Calculated properties

## Sc2HfCu [P4/mmm], -0.5% uniaxial deformation along [001]
r2SCAN results
lowest zone-centre optic mode frequency (negative when imaginary): 103.0 cm-1